YPt3 (100)/PbCl2 (100) interface by r2SCAN+rVV10 with HSE06 band edges (remark: this method failed a lab check: a barrier's change between two metals on one substrate) -> Schottky barrier to the valence band 3.47 eV
crystalline AgMo in contact with HfO2, with 4.5 O/nm² at the interface by r2SCAN with HSE06 band edges (remark: a learned potential made the glass; doubtful) -> Schottky barrier to the valence band 3.357 eV
amorphous Y0.8Nb0.2O1.7 on GaN by r2SCAN with hybrid band edges (remark: a learned potential made the glass) -> valence band offset (VBO, barrier for holes) 1.148 eV
crystalline Hf3WN4 on amorphous Al2O3 by r2SCAN with HSE06 band edges (remark: a learned potential made the glass; doubtful) -> Schottky barrier to the valence band 3.422 eV
YP (100)/Bi12GeO20 (110) interface by r2SCAN+rVV10 with HSE06 band edges (remark: this method failed a lab check: a barrier's change between two metals on one substrate) -> Schottky barrier to the valence band 2.50 eV
AlCo in contact with ZrO2 by r2SCAN with HSE06 band edges (remark: a learned potential made the glass; doubtful) -> Schottky barrier to the valence band 3.931 eV
W3Tc in contact with Al2O3 by r2SCAN with HSE06 band edges (remark: a learned potential made the glass; doubtful) -> Schottky barrier to the valence band 4.322 eV
AuSb in contact with ZrO2 by r2SCAN with HSE06 band edges (remark: a learned potential made the glass; doubtful) -> Schottky barrier to the valence band 3.23 eV
crystalline TiWN2 in contact with ZrO2, with 4.5 O/nm² at the interface by r2SCAN with HSE06 band edges (remark: a learned potential made the glass; doubtful) -> Schottky barrier to the valence band 3.387 eV
Lu3Ti in contact with SiO2 by r2SCAN with HSE06 band edges (remark: a learned potential made the glass; doubtful) -> Schottky barrier to the valence band 5.854 eV
crystalline NbC in contact with HfSiO4, with 7 O/nm² at the interface by r2SCAN with HSE06 band edges (remark: a learned potential made the glass; doubtful) -> Schottky barrier to the valence band 4.299 eV
PdRh in contact with ZrO2 by r2SCAN with HSE06 band edges (remark: a learned potential made the glass; doubtful) -> Schottky barrier to the valence band 3.06 eV
Nb4O5 (100)/Ba2BiSbO6 (11-20) interface by r2SCAN+rVV10 with HSE06 band edges (remark: this method failed a lab check: a barrier's change between two metals on one substrate) -> Schottky barrier to the valence band 2.31 eV
Si0.6Nd0.4O1.1N0.47/4H-SiC heterojunction by r2SCAN with hybrid band edges (remark: a learned potential made the glass; 4f levels left out) -> valence band offset (VBO, barrier for holes) 0.777 eV
crystalline MoTiN2 in contact with HfO2, with 7 O/nm² at the interface by r2SCAN with HSE06 band edges (remark: a learned potential made the glass; doubtful) -> Schottky barrier to the valence band 2.59 eV
Zr on amorphous HfSiO4 by r2SCAN with HSE06 band edges (remark: a learned potential made the glass; doubtful) -> Schottky barrier to the valence band 4.783 eV
Sc0.6Si0.4O1.7/4H-SiC heterojunction by r2SCAN with hybrid band edges (remark: a learned potential made the glass) -> valence band offset (VBO, barrier for holes) 2.50 eV
Au (111)/Bi2Se3O10 (110) interface by r2SCAN+rVV10 with HSE06 band edges (remark: this method failed a lab check: a barrier's change between two metals on one substrate) -> Schottky barrier to the valence band 3.00 eV
Al0.8La0.2O1.09N0.27/GaN heterojunction by r2SCAN with hybrid band edges (remark: a learned potential made the glass) -> valence band offset (VBO, barrier for holes) 0.122 eV
NbRh in contact with ZrO2 by r2SCAN with HSE06 band edges (remark: a learned potential made the glass; doubtful) -> Schottky barrier to the valence band 3.83 eV
Nb3Lu in contact with Al2O3 by r2SCAN with HSE06 band edges (remark: a learned potential made the glass; doubtful) -> Schottky barrier to the valence band 4.891 eV
Nb3Ti in contact with Al2O3 by r2SCAN with HSE06 band edges (remark: a learned potential made the glass; doubtful) -> Schottky barrier to the valence band 4.553 eV
largely disordered Pb3Zr in contact with Al2O3, with 4.5 O/nm² at the interface by r2SCAN with HSE06 band edges (remark: a learned potential made the glass; doubtful) -> Schottky barrier to the valence band 3.69 eV
crystalline Nb3TiC4 on amorphous HfO2 with 4.5 O/nm² between them by r2SCAN with HSE06 band edges (remark: a learned potential made the glass; doubtful) -> Schottky barrier to the valence band 4.079 eV
crystalline TaAlC2 in contact with HfO2, with 4.5 O/nm² at the interface by r2SCAN with HSE06 band edges (remark: a learned potential made the glass; doubtful) -> Schottky barrier to the valence band 4.214 eV
BaSn in contact with ZrO2 by r2SCAN with HSE06 band edges (remark: a learned potential made the glass; doubtful) -> Schottky barrier to the valence band 4.305 eV
Tm0.6Ta0.4O1.9/GaN heterojunction by r2SCAN with hybrid band edges (remark: a learned potential made the glass; 4f levels left out) -> valence band offset (VBO, barrier for holes) 0.922 eV
crystalline TiWC2 in contact with HfO2 by r2SCAN with HSE06 band edges (remark: a learned potential made the glass; doubtful) -> Schottky barrier to the valence band 3.844 eV
crystalline HfNbN2 in contact with Al2O3, with 2 O/nm² at the interface by r2SCAN with HSE06 band edges (remark: a learned potential made the glass; doubtful) -> Schottky barrier to the valence band 4.199 eV
ErPt3 on a ZnO (000-1) substrate by r2SCAN with HSE06 band edges (remark: this method failed its lab check; 4f levels left out) -> Schottky barrier to the valence band 2.57 eV
crystalline HfAlN2 in contact with HfO2 by r2SCAN with HSE06 band edges (remark: a learned potential made the glass; doubtful) -> Schottky barrier to the valence band 4.594 eV
1L BiOBr on a Ru (0001) electrode by r2SCAN+rVV10 with HSE06 band edges (remark: this method failed a lab check: a barrier's change between two contacts, against spectra) -> Schottky barrier to the valence band 3.61 eV